DFT results

Sc6Ga2N (#225) | r2SCAN meta-GGA | K0: 86 GPa
CaV4O10 (#25) | r²SCAN+U | K0: 61 GPa
Sc4AlN3 (Cmcm) | r2SCAN meta-GGA | K0: 149 GPa
ZnAl2Se4 (P3m1) | r2SCAN meta-GGA | K0: 42 GPa; vs measured: ZnAl2Se4 (defect chalcopyrite, I-4): bulk modulus = 43.7 GPa (second-order Birch-Murnaghan fit, high-pressure X-ray diffraction)
Au6Zn2Al (#12) | r2SCAN meta-GGA | K0: 128 GPa
NiCuSn4 (#123) | MACE-MPA-0 (machine-learned potential) | K0: 69 GPa
Sn2SiSe2S2 (#8) | PET-OMAD-S (machine-learned potential) | K0: 25 GPa
Ba2Mg4Cu2ZnCd (#99) | PET-OMat-S (machine-learned potential) | K0: 33 GPa
Sc2SbTe (#123) | r²SCAN+rVV10 | K0: 72 GPa
TiVRe2 (#225) | DFT (PBEsol) | K0: 278 GPa
Mg3Al2S6 (R3) | r²SCAN+rVV10 | K0: 44 GPa
Ba2SrSn2O7 (#139) | r2SCAN meta-GGA | K0: 127 GPa